First-principles data

Task: estimate the HSE06 + SOC result for conduction-band electrons in La4PdO7 (C2/m, #12).
Answer: Seebeck coefficient S at T = 900 K and doping concentration 1e+18 cm⁻³ -666 μV K⁻¹, Seebeck coefficient S at T = 900 K and doping concentration 1e+19 cm⁻³ -468 μV K⁻¹, Seebeck coefficient S at T = 900 K and doping concentration 1e+20 cm⁻³ -270 μV K⁻¹ and Seebeck coefficient S at T = 900 K and doping concentration 1e+21 cm⁻³ -80 μV K⁻¹

Q: What does r²SCAN+rVV10 give for MnSbS3 (Pnma, #62)?
A: The mass per unit volume is 4.36 g/cm^3.

Q: What does HSE06 give for Cs3Mn2Br7 (I4/mmm)?
A: The magnitude of the largest Mn magnetic moment within atomic spheres is 4.52 μB.

Q: What does rVV10 give for a freestanding sheet of GeO (Pmn2_1, #31) (layer count 1)?
A: The cleaving energy is 0.40 J/m².

Task: estimate the r²SCAN+rVV10 with independent particles and HSE06's gap, at long wavelengths result for beta-GaS (at the r2SCAN+rVV10 geometry).
Answer: index of refraction 2.48 and birefringence Δn 0.0485
When it is measured, the refractive index is 2.715 (at 633 nm).

Task: estimate the r²SCAN+U result for CaZnV2O6 (P-1, #2).
Answer: magnetization 0.17 T

Task: estimate the r2SCAN result for YMgPt2Sb2 (P-4m2, #115).
Answer: mean atomic volume 22.5 A^3/atom

Task: estimate the r2SCAN result for Sc2Zn2Ga3 (Cmcm, #63).
Answer: unscreened free-carrier plasma energy ħω_p 3.19 eV, minimum unscreened plasma energy over polarizations 2.50 eV, lowest plasmon energy 14.20 eV, solar absorptivity of the opaque material 44 %, luminous transmittance T_lum for a 10 nm thin film 19 % and spectral width of the indefinite-permittivity range 0.00 eV

Task: estimate the r2SCAN result for LiGd2OsO6 (P2_1/c, #14).
Answer: energy above hull (E_hull) 0.0 meV per atom, E_coh 6.16 eV atom⁻¹, mass per unit volume 8.66 g/cm^3 and SOC-corrected formation energy -2.680 eV atom⁻¹

Q: What does r²SCAN with HSE06 band edges give for a B monovacancy in RbNa2BO3 (Pmmn, #59) (remark: further charges may be stable)?
A: The (3-/2-) thermodynamic transition level above the valence band edge is 4.66 eV and the (3-/2-) thermodynamic transition level below the conduction band edge is 0.20 eV.

Task: estimate the r²SCAN+U result for Nd2Cu(SO4)2(TeO3)2 (P-1).
Answer: Nd 5d orbital occupancy per atom 1.1, centre of gravity of the occupied Nd 5d states with respect to the top of the valence band -3.45 eV, Cu 3d orbital occupancy per atom 9.2, centre of gravity of the occupied Cu 3d states with respect to the top of the valence band -2.89 eV, Te 5s orbital occupancy per atom 1.4 and centre of gravity of the occupied Te 5s states with respect to the top of the valence band -7.85 eV

Task: estimate the r2SCAN result for Mg8B5N10I (Imma).
Answer: single-axis rms displacement u_rms (Mg, 0 K) 0.054 Å, single-axis rms displacement u_rms (B, 0 K) 0.060 Å, single-axis rms displacement u_rms (N, 0 K) 0.058 Å and single-axis rms displacement u_rms (I, 0 K) 0.049 Å

Task: estimate the r²SCAN+rVV10 result for Sr2OI2 (Ibam, #72).
Answer: vibrational Helmholtz free energy at 50 K 25 meV per atom, vibrational Helmholtz free energy at 100 K 18 meV per atom, vibrational Helmholtz free energy at 200 K -10 meV per atom, vibrational Helmholtz free energy at 298 K -48 meV per atom, vibrational Helmholtz free energy at 600 K -210 meV per atom and vibrational Helmholtz free energy at 1000 K -483 meV per atom

Q: What does HSEsol give for BeZn2Te3 (P3m1, #156) (external pressure of 2 GPa)?
A: The lowest optical phonon frequency at Γ (imaginary shown as negative) is 39.66 1/cm.

Task: estimate the HSE06+BSE result for Ba2CaF6 (I4/mmm, #139).
Answer: lowest direct exciton binding energy 1.144 eV, energy of the first bright exciton 7.190 eV and BSE refractive index at 589 nm 1.585

Task: estimate the r²SCAN+rVV10 with HSE06 band edges result for a H interstitial defect in altaite (PbTe) (Δμ at the growth limit of lowest defect ΔHf).
Answer: formation energy in the +1 charge state with the Fermi level at the valence band maximum 1.25 eV, formation energy in the 0 charge state with the Fermi level at the valence band maximum 2.37 eV and formation energy in the -1 charge state with the Fermi level at the valence band maximum 2.72 eV

Q: What does r2SCAN give for Sc2Cu3 (Fdd2, #43)?
A: The intraband plasma frequency is 2.94 eV, the vF,rms is 2.58 ×10⁵ m/s, the resistivity–mean free path product (ρλ) is 16.0 ×10⁻¹⁶ Ω m², the ωp,min is 2.79 eV, the ħω_p (max) is 3.03 eV and the ρ0λ along the best axis is 14.0 ×10⁻¹⁶ Ω m².

Q: What does HSE06 give for CsI2 (C2/m) (+2% biaxial strain in the (100) plane, other dimensions held)?
A: The theoretical minimum direct energy gap is 2.393 eV.

Task: estimate the r2SCAN result for suolunite (Ca2Si2O5(OH)2·H2O) (Fdd2, #43).
Answer: electron effective mass along a 0.47 m0, me* along b 0.48 m0 and electron mass parallel to the c-axis 0.48 m0

Task: estimate the r2SCAN result for Ti13Si3 (Pmm2, #25).
Answer: Ti-3d N(EF) per eV per Ti atom 0.72 and Si-3p N(EF) per eV per Si atom 0.13

Task: estimate the r²SCAN0 result for BaTi4O9 (Pmmn).
Answer: theoretical minimum direct band gap 5.85 eV

Q: What does BEEF-vdW give for Sc4CoZnGa2 (R-3m, #166) (remark: doubtful: it includes the strain energy of another functional's geometry)?
A: The enthalpy of formation is -0.48 eV atom⁻¹.

Task: estimate the r2SCAN result for Bi2ScIrO8 (Cmmm).
Answer: mean atomic volume 13.2 A^3/atom

Q: What does r2SCAN give for HfZrO4 (P-1, #2)?
A: The temperature derivative of the conduction band minimum energy at 300 K without thermal expansion is -0.13 meV/K, the ZPR_c at fixed lattice constants is -216 meV and the CBM renormalization at 300 K without thermal expansion is -230 meV.